Task: estimate the PBE result for NbWO5 (space group Amm2).
Answer: volume of the unit cell (14 atoms) 192.5 Å³ and volume per atom 13.75 Å³

Task: estimate the PET-MAD-S 1.6 (machine-learned potential) result for rhombohedral TiTaSi2 (space group R-3m, rhombohedral).
Answer: cell volume (hexagonal axes, 12 atoms) 197.7 Å³ and volume per atom 16.47 Å³

Task: estimate the r2SCAN result for Rh.
Answer: cell volume V (4 atoms) 54.92 Å³

Q: What does r2SCAN give for tetragonal SnCu2Ti2 (space group P4/mbm, tetragonal)?
A: The unit cell volume (Z = 2) is 155.6 Å³.

Q: What does r2SCAN+rVV10 give for orthorhombic SnNi2Ba2SbGe4 (space group Amm2, orthorhombic)?
A: The volume of the conventional unit cell is 437.3 Å³, the number of atoms in the cell is 20 and the volume per atom is 21.86 Å³.

Q: What does PET-OMat-S (machine-learned potential) give for β-ZrBaP2O8?
A: The volume of the conventional unit cell is 187.7 Å³ and the number of atoms in the cell is 12.

Q: What does HSE12+SOC give for orthorhombic NaAgBaSe2 (space group Cmme, orthorhombic)?
A: The conventional cell volume (20 atoms) is 542.2 Å³.

Q: What does r2SCAN+rVV10 give for orthorhombic Bi3Pd2Ca (space group Pmc21, orthorhombic)?
A: The volume of the conventional unit cell is 289.4 Å³ and the number of formula units Z is 2.

Q: What does BEEF-vdW give for tetragonal PtIr3 (space group P4/mmm, tetragonal)?
A: The unit-cell volume is 59.83 Å³, the number of atoms in the cell is 4 and the volume per atom is 14.96 Å³.

Task: estimate the PBEsol result for tetragonal PdPt4Fe (space group P4/mmm, tetragonal).
Answer: unit cell volume 86.39 Å³ and number of atoms in the cell 6

Task: estimate the r2SCAN+SOC result for ZrNbGe (space group P4/nmm).
Answer: unit cell volume 112.2 Å³ and number of formula units Z 2

Task: estimate the HSE06 result for cubic Au4GeSb3 (space group Pm-3m, cubic).
Answer: unit cell volume (Z = 1) 178.2 Å³ and volume per atom 22.28 Å³

Q: What does LDA give for monoclinic NaIBr2 (space group C2/m, monoclinic)?
A: The cell volume V (Z = 2) is 270.6 Å³.

Task: estimate the PBEsol result for rhombohedral Mg2KBO3F2 (space group R32, rhombohedral).
Answer: conventional cell volume (hexagonal axes, Z = 3) 444.2 Å³

Task: estimate the r2SCAN result for SrLaZn4 (space group Pmmm).
Answer: unit-cell volume (Z = 1) 143.8 Å³

Task: estimate the revTPSS result for tetragonal Cs5P5Se12 (space group P-4, tetragonal).
Answer: unit cell volume (Z = 2) 1538 Å³ and volume per atom 34.96 Å³

Task: estimate the PBE result for orthorhombic WSe3 (space group Pbca, orthorhombic).
Answer: conventional cell volume (Z = 8) 1068 Å³

Task: estimate the r2SCAN result for CaGaSn2 (space group P4/mmm).
Answer: conventional cell volume (4 atoms) 98.20 Å³

Task: estimate the PBEsol result for trigonal AlInP2 (space group P3m1, trigonal).
Answer: cell volume 91.27 Å³ and number of formula units Z 1

Task: estimate the r2SCAN result for orthorhombic Co2LaCaGe4 (space group Amm2, orthorhombic).
Answer: volume of the unit cell 300.5 Å³ and number of formula units Z 2

Q: What does PET-MAD-S 1.6+D3(BJ) (machine-learned potential) give for tetragonal CuCl (space group P42/ncm, tetragonal)?
A: The volume of the conventional unit cell is 165.6 Å³ and the number of formula units Z is 4.

Task: estimate the LDA result for tetragonal YSc2N3 (space group I4/mmm, tetragonal).
Answer: cell volume (12 atoms) 144.0 Å³

Q: What does PBEsol give for trigonal Zn2CaAs2 (space group P-3m1, trigonal)?
A: The unit cell volume (5 atoms) is 101.5 Å³.

Q: What does SevenNet-0 (machine-learned potential) give for hexagonal Ni2Ge (space group P63/mmc, hexagonal)?
A: The unit cell volume is 71.12 Å³, the number of atoms in the cell is 6 and the volume per atom is 11.85 Å³.

Task: estimate the SG4 result for orthorhombic Pt2Ir2Ca4C3N (space group Fmmm, orthorhombic).
Answer: unit cell volume (Z = 4) 807.1 Å³

Task: estimate the r2SCAN result for monoclinic YAcNa2Te3S (space group Pm, monoclinic).
Answer: volume of the unit cell 262.6 Å³ and number of atoms in the cell 8

Q: What does HSE06 give for CoAl2 (space group Fm-3m)?
A: The unit cell volume (Z = 4) is 174.5 Å³ and the volume per atom is 14.54 Å³.

Task: estimate the RPBE result for hexagonal Al6RhCo (space group P-6m2, hexagonal).
Answer: volume of the unit cell (8 atoms) 121.4 Å³

Task: estimate the PET-OMat-S (machine-learned potential) result for tetragonal Al3Ga2Ni5 (space group P4/mmm, tetragonal).
Answer: unit cell volume 121.4 Å³ and number of atoms in the cell 10

Q: What does HSE06 give for monoclinic SnMg2O4 (space group C2/m, monoclinic)?
A: The volume of the conventional unit cell is 176.1 Å³ and the number of atoms in the cell is 14.

Q: What does r2SCAN give for orthorhombic GaLaCa2S5 (space group Pnma, orthorhombic)?
A: The unit-cell volume is 843.8 Å³ and the number of formula units Z is 4.

Task: estimate the r2SCAN+rVV10 result for monoclinic PdGeSe (space group P21/c, monoclinic).
Answer: unit cell volume 229.1 Å³, number of formula units Z 4 and volume per atom 19.09 Å³